Simulation summary

## chalcopyrite AlCuS2 (space group I-42d)
r2SCAN results
mean electron mass: 0.43 electron masses
experiment: electron mass = 0.12 m_e (single crystal, exciton reflectivity analysis)

## WC-type NNb, uniaxial strain ε = -2% along [11-20]
HSE06 results
energy relative to the unstrained cell: 7.958 meV/atom
uniaxial stress, positive in tension: -12.26 GPa

## KLi2CuF8 (potassium lithium copper fluoride) (space group P-1)
r2SCAN results
energy above hull: 65 meV/atom
cohesive energy: 3.37 eV/atom
density: 3.05 g/cm³

## Ba4RhSbO8 (space group Cmmm), N on O's site, site 8o at 0.25 0 0.26
r2SCAN with HSE06 band edges results
zero phonon line (hole capture at charge -1): 1.60 eV
relaxation energy (hole capture at charge -1): 0.57 eV
mean phonon energy (hole capture at charge -1): 56 meV
lower bound on the Huang Rhys factor (hole capture at charge -1): 10.3
classical barrier to nonradiative capture (hole capture at charge -1): 0.46 eV
emission peak if radiative (hole capture at charge -1): 1.03 eV

## P3PbSbSiZn2 (space group P1)
PBEsol results
lowest optical phonon at the zone centre (negative if imaginary): 61.08 cm⁻¹

## AmFeKO6Sr (space group F-43m)
r2SCAN+U shifted to the HSE06 gap results
direct absorption at 589 nm: 1.8 per μm
efficiency of an ideal solar cell 0.5 μm thick by direct absorption: 21.4 %

## RbCaTaS4 (rubidium calcium tantalum sulfide) (space group P21/m)
r2SCAN+rVV10 shifted to the HSE06 gap results
refractive index at 589 nm (nearly perpendicular to the ab plane): 2.23
refractive index at 589 nm (along b): 2.27
refractive index at 589 nm (at 7° from a): 2.32

## LiPbCeBr6 (lithium lead cerium bromide) (space group P-31c)
r2SCAN+U results
sizes of spin moments (with spin-orbit coupling, Ce): 1.00 μB
net spin moment (with spin-orbit coupling): 0.99 μB per formula unit

## Ni2TiGe (nickel titanium germanide) (space group P63/mmc), (10-12) slab
learned potential, on a structure that it relaxed and DFT didn't results
adsorption energy of H by a learned potential, on a structure that it relaxed and DFT didn't: -0.75 eV
adsorption energy of OH by a learned potential, on a structure that it relaxed and DFT didn't: -1.68 eV
adsorption energy of H less that of OH by a learned potential, on a structure that it relaxed and DFT didn't: 0.93 eV

## Ti3MnFe2N (titanium manganese iron nitride) (space group F-43m), (111) slab, alternative slab cut
r2SCAN results
surface energy: 2.1 J/m²

## cubic Th(100) grown on cubic LiF(100)
r2SCAN+rVV10 results
shortest distance across: 3.18 Å
interface dipole: 1.65 eV

## AgC6F5 (space group Cmcm), +3.38% shear deformation between [001] and [100]
HSE06+D3 results
calculated band gap: 4.1 eV

## Tl(0001) on AlPO4(10−12) (berlinite structure)
r2SCAN+rVV10 results
spacing: 2.89 Å

## intermetallic Sn2Bi (space group Fmmm)
r2SCAN+rVV10 results
interband ε2 (0.5 eV): 205
interband ε2 (0.75 eV): 105
interband ε2 (1 eV): 61
interband ε2 (1.25 eV): 43
interband ε2 (1.5 eV): 34
interband ε2 (2 eV): 16

## rhombohedral AlF3, O_{F}
DD-RSH-CAM results
zero phonon line (hole capture at charge -1): 9.00 eV
relaxation energy (hole capture at charge -1): 2.09 eV
mean phonon energy (hole capture at charge -1): 84 meV
lower bound on the Huang Rhys factor (hole capture at charge -1): 24.8
classical barrier to nonradiative capture (hole capture at charge -1): 5.73 eV
emission peak if radiative (hole capture at charge -1): 6.91 eV

## Pd5Ag4 (space group I4/mmm)
r2SCAN results
shear modulus: 46.5 GPa
Young's modulus: 126 GPa
Poisson ratio: 0.35
density: 11.2 g/cm³
hydrostatic bulk modulus: 144 GPa
universal anisotropy index: 1.3